First-principles data

With r2SCAN+rVV10, we obtain for Sr3Ag2Sb4 in C2/m a cell volume V (Z = 2) of 523.3 Å³. Calculations on La8IrRuZn6 in Cmmm with GGA-PBEsol yield a volume of the unit cell of 773.4 Å³ and a number of formula units Z of 2.